Q: What does DFT-HSE06 give for the (110) surface of Sr3Ta2O8 [C2/c] (ending in SrO2 over O, from the bulk band edges)?
A: The surface IP is 5.7 eV.

Task: estimate the DFT-r2SCAN result for MgInAlF6 [P312] (T = 300 K).
Answer: median phonon group velocity (heat-carrying modes, κ_max direction) 1.8 km s⁻¹ and median relaxation time of heat-carrying phonons along the highest-κ direction 1.1 ps

Task: estimate the r2SCAN+rVV10 result for CdCr2Te4 [Fd-3m].
Answer: maximum local magnetic moment 3.16 μB, saturation magnetization 0.36 T and energy advantage of parallel spin alignment over the best alternative arrangement 18 meV per magnetic atom

Q: What does r2SCAN with HSE06 band edges give for β-Ga2O3(001) covered by Fe3N (remark: this method failed its lab check)?
A: The n-type SBH is 0.64 eV and the p-type SBH is 3.54 eV.

Task: estimate the r2SCAN+U+rVV10 result for a (101)-oriented surface of paramelaconite (Cu4O3) (remark: may be polar).
Answer: surface energy σ 1.2 J m-2

Task: estimate the DFT-r2SCAN result for GaAlBAs3 [Imm2].
Answer: ΔE_f -0.2 eV/atom

Q: What does HSE06+SOC give for SbTeSe [C2/m]?
A: The conductivity-to-relaxation-time ratio (undoped, most conductive direction, 300 K) is 0.057 ×10¹⁸ per Ω m s, the conductivity-to-relaxation-time ratio (undoped, most conductive direction, 600 K) is 1.4 ×10¹⁸ per Ω m s, the conductivity-to-relaxation-time ratio (undoped, most conductive direction, 900 K) is 5.7 ×10¹⁸ per Ω m s, the relaxation-time-normalized conductivity at 300 K (undoped, second-highest principal value) is 0.018 ×10¹⁸ per Ω m s, the relaxation-time-normalized conductivity at 600 K (undoped, second-highest principal value) is 0.40 ×10¹⁸ per Ω m s and the relaxation-time-normalized conductivity at 900 K (undoped, second-highest principal value) is 1.8 ×10¹⁸ per Ω m s.

Q: What does DFT-r2SCAN give for Ca3Pt2Ga4 [C2/m]?
A: The 5d-projected electron count per Pt site in the occupied bands is 9.1, the Pt 5d-band center vs. E_F (occupied states) is -3.39 eV, the 4s-projected electron count per Ga site in the occupied bands is 1.4, the Ga 4s-band center vs. E_F (occupied states) is -6.37 eV, the 4p-projected electron count per Ga site in the occupied bands is 2.5 and the Ga 4p-band center vs. E_F (occupied states) is -2.50 eV.

Task: estimate the r2SCAN+U result for Ba3Fe2Ge4O14 [C2].
Answer: bulk elastic modulus 91 GPa

Q: What does r2SCAN+rVV10 give for C10H26Cl2MgN6O8 [P-1]?
A: The minimum hydrogen–chlorine bond distance d_min is 2.14 angstrom.

Task: estimate the DFT-r2SCAN result for Y2OS2 [P21/c] (T = 300 K).
Answer: frequency below which phonons contribute 50% of κ_L 55 1/cm and frequency below which phonons contribute 90% of κ_L 163 1/cm

Task: estimate the DFT-r2SCAN result for Li2PbP2O7 [R32].
Answer: minimum phosphorus–oxygen bond distance d_min 1.52 angstrom, minimum lithium–oxygen bond distance d_min 1.85 angstrom and minimum lead–oxygen bond distance d_min 2.58 angstrom